SrVO<sub>3</sub>/6H-SiC (0001) was studied in r²SCAN, where its energy per unit interface area equals -2.34 J/m^2.
Y/Ga<sub>2</sub>AsP (110) was studied in r²SCAN, where its energy per unit interface area equals -3.77 J/m^2.
Within r²SCAN, Sc<sub>3</sub>CoC<sub>4</sub>/AlGaN<sub>2</sub> (000-1) is found to have an energy per unit interface area of -0.09 J/m^2.
Sc<sub>5</sub>Si<sub>3</sub>/Si (110), with O segregated at the interface was studied in r²SCAN, where its energy per unit interface area equals -1.05 J/m^2.
Within r²SCAN, WSi<sub>2</sub>/Si (001), with Cl segregated at the interface is found to have an energy per unit interface area of 1.57 J/m^2.
Within r²SCAN, RuB<sub>2</sub>/4H-SiC (000-1) is found to have an energy per unit interface area of 1.81 J/m^2.
In/CdZnTe<sub>2</sub> (110) was studied in r²SCAN, where its energy per unit interface area equals -0.08 J/m^2.
WC/ZnO (000-1) was studied in r²SCAN, where its energy per unit interface area equals -0.13 J/m^2.
Within r²SCAN, Ni<sub>2</sub>Si/Si (110) is found to have an energy per unit interface area of 1.03 J/m^2.
Within r²SCAN, TiSi/BAs (110) is found to have an energy per unit interface area of -0.02 J/m^2.
Within r²SCAN, Hf<sub>2</sub>Ga/c-BN (001) is found to have an energy per unit interface area of 3.02 J/m^2.
Zr<sub>5</sub>Si<sub>3</sub>/Si (001), with In segregated at the interface was studied in r²SCAN, where its energy per unit interface area equals 0.90 J/m^2.
ReSi/Si (110), with Ga segregated at the interface was studied in r²SCAN, where its energy per unit interface area equals 1.28 J/m^2.
LaZn4 on AlN(000-1) was studied in r²SCAN, where its energy per unit interface area equals 1.57 J/m^2.
RhTe/ZnO (000-1) was studied in r²SCAN, where its energy per unit interface area equals 0.94 J/m^2.
Nb<sub>3</sub>Pt/Si (111) was studied in r²SCAN, where its energy per unit interface area equals 0.13 J/m^2.
Within r²SCAN, TaIr3 on 6H-SiC(0001) is found to have an energy per unit interface area of 1.59 J/m^2.
ScCu<sub>2</sub>Ga/Si (001) was studied in r²SCAN, where its energy per unit interface area equals 0.23 J/m^2.
VP<sub>4</sub>/Si (111) was studied in r²SCAN, where its energy per unit interface area equals 1.12 J/m^2.
RuB<sub>2</sub>/InP (001) was studied in r²SCAN, where its energy per unit interface area equals 1.33 J/m^2.
Within r²SCAN, CaSi/AlAs (110) is found to have an energy per unit interface area of -0.72 J/m^2.
Within r²SCAN, IrTe<sub>2</sub>/AlGaAs<sub>2</sub> (001) is found to have an energy per unit interface area of 0.70 J/m^2.